Calculated properties

Au7AgCuSn3 (Imm2) (+2.4% uniaxial strain along [010]) was studied in r2SCAN, where its density of states within about 0.4 eV of the Fermi level equals 0.296 states/eV per atom, its energy relative to the unstrained cell equals 1.377 meV/atom and its uniaxial stress, positive in tension equals 0.972 GPa.
ZrPd₆Si₄ (P6̄m2) was studied in r2SCAN, where its field gradient Vzz (Zr) equals -6.20 ×10²¹ V/m², its field gradient's asymmetry (Zr) equals 0.00, its quadrupole coupling size (Zr) equals 26.4 MHz and its highest NQR line (Zr) equals 7.92 MHz.
A thorium antisite on the strontium site in SrThBr₆ (Pmma) (at the chemical potential limit most favorable to the defect) was studied in r2SCAN+rVV10 with HSE06 band edges (remark: further charges may be stable), where its formation energy with Fermi level at valence band top (charge +2) equals -6.32 eV and its formation energy with Fermi level at valence band top (charge +1) equals -3.51 eV.
Within r2SCAN+rVV10 shifted to the HSE06 gap, C₁₆H₁₈ (P2₁/c) is found to have an onset of direct absorption at 1 per μm of 5.10 eV, a computed onset above band gap of 0.01 eV, an onset of direct absorption at 10 per μm of 5.39 eV, a direct absorption at 589 nm of 0.00 per μm and an efficiency of an ideal solar cell 0.5 μm thick by direct absorption of 0.0 %.
Within r2SCAN, Hf₄WZn₃ (P4/mmm) is found to have a plasma frequency of 3.33 eV, a rms Fermi velocity of 4.17 ×10⁵ m/s, a resistivity times mean free path of 19.5 ×10⁻¹⁶ Ω m², a lowest plasma frequency of 1.96 eV, a highest plasma frequency of 3.83 eV and a resistivity times mean free path along best axis of 15.0 ×10⁻¹⁶ Ω m².
Within r2SCAN, B₆C (R3̄m) is found to have a density of 2.36 g/cm³, an energy above competing phases of 54 meV/atom, a cohesive energy of 6.41 eV/atom and a states at Fermi level of 0.08 per eV per atom.
The (110) surface of HfPtCuIn (F-43m) (4.6 Å film) was studied in HSE06, where its density of states within about 0.2 eV of the Fermi level equals 0.537 states/eV per atom.
ZnAl₂Se₄ (I4̄) was studied in r2SCAN, where its elastic constant (C11) equals 65.9 GPa, its elastic constant (C12) equals 31.1 GPa, its elastic constant (C13) equals 35.1 GPa, its elastic constant (C33) equals 70.1 GPa, its elastic constant (C44) equals 38.6 GPa and its elastic constant (C66) equals 37.3 GPa.
Within r2SCAN, the XPS Ru 3d signal of Sc₁₀RuAg₃ (P6₃/mmc) (reference: ruthenium, in space group 194) is found to have a binding energy from the Fermi level of 279.17 eV, a binding energy shift of -0.83 eV, an initial state part of the shift of -1.13 eV and a screening part of the shift of 0.30 eV.
V(CN₂)F (Cmcm) was studied in r2SCAN+rVV10 shifted to the HSE06 gap, where its onset of direct absorption at 1 per μm equals 2.95 eV, its computed onset above band gap equals 0.19 eV, its onset of direct absorption at 10 per μm equals 3.06 eV, its direct absorption at 589 nm equals 0.00 per μm and its efficiency of an ideal solar cell 0.5 μm thick by direct absorption equals 4.9 %.
YCrTeO₆ (P3̄1c) was studied in r2SCAN+U, where its electrons per atom (filled shells, Te 5p) equals 1.2, its band centre from the valence band top (filled shells, Te 5p) equals -6.15 eV, its electrons per atom (filled shells, O 2p) equals 5.0 and its band centre from the valence band top (filled shells, O 2p) equals -3.24 eV.
MgHfNiZn(110) (F4̄3m) (6.7 Å thick layer) was studied in vdW-DF-cx (remark: doubtful: it includes the strain energy of another functional's geometry), where its surface energy equals 2.0 J/m2.